DFT (r2SCAN) gives PtBiSe (P2₁3, cubic) a free-carrier plasma frequency of 3.4 eV, a root mean square electron velocity on the Fermi surface of 0.46 ×10⁶ m/s, a density of states at the Fermi level for both spins of 0.48 per eV per atom, a λ of 0.47, a transport electron-phonon coupling constant of 0.47 and an energy below which phonons contribute 50% of the transport coupling constant λtr of 12 meV.